First-principles data

1. ScZrSnC in P6$_{3}$mc: DFT-r2SCAN shear elastic modulus 80.8 GPa, modulus of elasticity in tension 197 GPa, Poisson's ratio (μ) 0.22, mass per unit volume 6.11 g cm⁻³, bulk modulus of elasticity 117 GPa, universal anisotropy 0.04
2. Ba$_{2}$RhIrGe$_{2}$ in P-4m2: r2SCAN+rVV10 shear elastic modulus 21.7 GPa, modulus of elasticity in tension 53.5 GPa, Poisson's ratio (μ) 0.23, mass per unit volume 7.01 g cm⁻³, bulk modulus of elasticity 25.0 GPa, universal anisotropy 4.7
3. K$_{3}$SrCe$_{2}$S$_{6}$ in C2/m: r2SCAN+rVV10 shear elastic modulus 25.2 GPa, modulus of elasticity in tension 62.9 GPa, Poisson's ratio (μ) 0.25, mass per unit volume 3.38 g cm⁻³, bulk modulus of elasticity 41.2 GPa, universal anisotropy 0.51
4. Ca$_{4}$Sb$_{6}$O$_{19}$ in I23: DFT-r2SCAN shear elastic modulus 49.1 GPa, modulus of elasticity in tension 128 GPa, Poisson's ratio (μ) 0.31, mass per unit volume 5.02 g cm⁻³, bulk modulus of elasticity 111 GPa, universal anisotropy 1.7
5. IrCu in P4/nmm: DFT-r2SCAN shear elastic modulus 112 GPa, modulus of elasticity in tension 290 GPa, Poisson's ratio (μ) 0.30, mass per unit volume 16.4 g cm⁻³, bulk modulus of elasticity 233 GPa, universal anisotropy 0.87
6. Ti$_{3}$CuN in Cmcm: DFT-r2SCAN shear elastic modulus 94.7 GPa, modulus of elasticity in tension 241 GPa, Poisson's ratio (μ) 0.27, mass per unit volume 5.63 g cm⁻³, bulk modulus of elasticity 174 GPa, universal anisotropy 0.11
7. K5Re(CN)6 in C2/m: r2SCAN+rVV10 shear elastic modulus 16 GPa, modulus of elasticity in tension 42 GPa
8. Ca$_{2}$Au$_{3}$Al$_{4}$Ge$_{2}$ in Cmmm: DFT-r2SCAN shear elastic modulus 37.4 GPa, modulus of elasticity in tension 98.0 GPa, Poisson's ratio (μ) 0.31, mass per unit volume 6.93 g cm⁻³, bulk modulus of elasticity 84.4 GPa, universal anisotropy 0.20